monoclinic ordered In₀.₅Ga₀.₂₅Al₀.₂₅As₀.₅P₀.₅ [Cm] by SOGGA11 → calculated electronic band gap 0.7 eV
monoclinic Gd₅Ru₂O₁₂ [C2/m] by HSE06 → calculated electronic band gap 2.1 eV
tetragonal CdIn [I4₁/a] by r2SCAN → calculated electronic band gap 0.0 eV
monoclinic Cu₃InTiS₄ [P2₁/m] by HSE06 → calculated electronic band gap 2.2 eV
monoclinic SrZn₁₅S₁₆ [Pm] by r2SCANh → calculated electronic band gap 3.3 eV
cubic Tl₃VSe₄ [I4̄3m], biaxial ε_∥ = +1.5%, (111) plane by TASK → calculated electronic band gap 2.0 eV
triclinic C₈H₁₀FeN₄O₆S₂ [P1̄] by r2SCAN+rVV10 → calculated electronic band gap 1.2 eV
monoclinic Al₂STeSe [Cc] by HSE06 → calculated electronic band gap 3.4 eV
Pd6Tl2B [P4/mmm] by r2SCAN → calculated electronic band gap 0.0 eV
trigonal ordered Mg₀.₅Hg₀.₅Se₀.₇₅Te₀.₂₅ [P3m1] by HSEsol → calculated electronic band gap 0.8 eV
trigonal RhPt₂ [P3̄m1] by HSE06 → calculated electronic band gap 0.0 eV
orthorhombic ScRu₂B₃ [Cmcm] by r2SCAN → calculated electronic band gap 0.0 eV
monoclinic Li₂In(HPO₄)(PO₄) [P2₁] by HSE06 → calculated electronic band gap 6.1 eV
K3Dy2HoS6 [C2/m] by r2SCAN+rVV10 (remark: 4f levels left out) → calculated electronic band gap 2.6 eV
TaRhGe [F-43m] by HSE06 → calculated electronic band gap 1.7 eV
monoclinic K₂GeSe₄ [P2₁/c] by HSE06 → calculated electronic band gap 2.7 eV